{"formula": "cristobalite-type boron arsenate", "case": "temperature: 300, grain: 20", "xc": "r2SCAN", "lattice contribution to the c-axis thermal conductivity at 300 K from Boltzmann transport theory at the r2SCAN level [W/mK]": 37.44}
{"formula": "tetragonal NaHgCdInTe4", "sg": "#82", "case": "temperature: 300", "xc": "r2SCAN", "lattice contribution to the c-axis thermal conductivity at 300 K from Boltzmann transport theory at the r2SCAN level [W/mK]": 0.53}